First-principles data

Formula  Space group  System  Method  Remark  Result
Ba3NF3  P21/m  N on F's site, site 2e at 0.01 0.25 0.11  r²SCAN with HSE06 band edges  further charges may be stable  trap depth E_c − E_t (2-/-) 1.28 eV
Sr2GeO4  Pna21  interstitial O  r²SCAN with HSE06 band edges  further charges may be stable  trap depth E_c − E_t (+/2+) 5.07 eV; trap level E_t − E_v (0/+) 0.98 eV; trap depth E_c − E_t (0/+) 4.49 eV; trap level E_t − E_v (2-/0) 2.44 eV; trap depth E_c − E_t (2-/0) 3.04 eV
GaAs  -  Li interstitial defect  r²SCAN with HSE06 band edges  -  trap depth E_c − E_t (0/+) 0.01 eV
BaWO4  P2_1/c  Ta-for-W substitution, site 4e at 0.01 0.16 0.42  r²SCAN with HSE06 band edges  further charges may be stable  trap depth E_c − E_t (+/2+) 4.30 eV; trap level E_t − E_v (-/+) 1.26 eV; trap depth E_c − E_t (-/+) 3.87 eV
cation-ordered wurtzite Zn3WN4  -  N self-interstitial  r²SCAN with HSE06 band edges  further charges may be stable  trap depth E_c − E_t (2+/3+) 3.61 eV; trap level E_t − E_v (+/2+) 0.57 eV; trap depth E_c − E_t (+/2+) 3.27 eV; trap level E_t − E_v (0/+) 1.42 eV; trap depth E_c − E_t (0/+) 2.42 eV
BaNb2O6  Pbam  Nb monovacancy  r²SCAN with HSE06 band edges  -  trap depth E_c − E_t (2+/3+) 3.27 eV
BiGaTeO6  P312  Cr-for-Ga substitution  DD-RSH-CAM  -  trap depth E_c − E_t (0/+) 4.10 eV; trap level E_t − E_v (2-/0) 3.77 eV; trap depth E_c − E_t (2-/0) 0.66 eV
ordered Sr0.25Ca0.75O  Pm-3m  Fe-for-Ca substitution  r²SCAN with HSE06 band edges  -  trap depth E_c − E_t (+/2+) 4.21 eV; trap level E_t − E_v (0/+) 2.50 eV; trap depth E_c − E_t (0/+) 2.53 eV; trap level E_t − E_v (-/0) 4.08 eV; trap depth E_c − E_t (-/0) 0.95 eV
wolframite-type InVO4  -  Mg-for-In substitution  r²SCAN with HSE06 band edges  -  trap depth E_c − E_t (-/+) 2.51 eV
ZnO  -  La-for-Zn substitution  DFT-HSE06  further charges may be stable  trap depth E_c − E_t (0/+) 0.03 eV
Mg2HgZnS4  I-42m  Mn on Mg's site  r²SCAN with HSE06 band edges  -  trap depth E_c − E_t (+/2+) 2.71 eV; trap depth E_c − E_t (0/+) 2.26 eV
CaAg2O4  I4_1/a  N-for-O substitution  DFT-HSE06  -  trap depth E_c − E_t (+/2+) 1.58 eV; trap level E_t − E_v (0/+) 1.40 eV